Simulation summary

Formula, Symmetry, Case, Method, Remark, Result
LaTh3N4, Cmmm, -, r2SCAN, -, ε2 at 3 eV excluding the intraband (Drude) term 1.9; ε2 at 5 eV excluding the intraband (Drude) term 5.2
BaNb2O4, Pbcm, electron transport, r²SCAN + spin-orbit coupling, "The undoped crystal's own electrons and holes change the coefficient by 10 μV/K or more up to 10¹⁸ per cm³ at 900 K, and the second set's often at heavier doping and lower temperature too. Those values hang on the gap, and on giving electrons and holes the same relaxation time. r2SCAN usually makes a gap too narrow", largest ratio of power factor to scattering time at 300 K 17 ×10¹⁰ W/(m K² s); largest ratio of power factor to scattering time at 600 K 35 ×10¹⁰ W/(m K² s); largest ratio of power factor to scattering time at 900 K 50 ×10¹⁰ W/(m K² s)
Y4IrTe2Se, P2/m, "(001) surface, ending in 2 Te over 2 Y and, on the other side, ending in 2 Y over IrSe", r²SCAN+rVV10, -, "average surface energy 1.26 J/m2; average of the principal surface stresses (mean of both faces, tension positive) 0.1 N/m"
KCuS, Pnma, "cadmium dopant on a copper site, sublattice concentration 1/8", r²SCAN+rVV10, doubtful: it includes the strain energy of another functional's geometry, substitution energy 1.28 eV
CaFeGe, P4/nmm, -, r2SCAN, -, magnetization M 0.00 μ_B/atom
NiGa(BO3)2, P-1, -, r²SCAN+U, -, 3d-projected electron count per Ni site in the occupied bands 8.0; centroid of the occupied Ni 3d PDOS (E_VBM = 0) -3.33 eV; 4s-projected electron count per Ga site in the occupied bands 0.5; centroid of the occupied Ga 4s PDOS (E_VBM = 0) -6.86 eV; 4p-projected electron count per Ga site in the occupied bands 0.8; centroid of the occupied Ga 4p PDOS (E_VBM = 0) -4.83 eV
Pd2Te3, Pmmn, -, r²SCAN+rVV10, -, shortest Pd–Te bond length 2.61 Å
InUCl4, C2/c, -, r²SCAN+U, -, magnetization M 0.50 μ_B/atom
AgGaGeSe4, I-4, -, r²SCAN + spin-orbit coupling, -, undoped conductivity σ along lattice vector a divided by scattering time τ at 900 K 0.00051 ×10¹⁸ per Ω m s; intrinsic electrical conductivity in the c direction divided by the relaxation time at 900 K 0.00026 ×10¹⁸ per Ω m s
BaScPuO6, P-31c, -, r²SCAN+U, -, average volume per atom 16.6 Å3/atom
PbFe2P4O14, P-1, "neutral lead antisite on the iron site (site 2 of 2), supercell of 42 atoms", LDA, not the ground state, net spin magnetic moment per cell 14 μB; largest local magnetic moment (spin contribution) 4.172 μB
ScInO3, R-3, magnesium dopant on a scandium site, r²SCAN with HSE06 band edges, -, photoluminescence linewidth at 300 K for recombination of a conduction-band electron with the defect in charge state 0 0.63 eV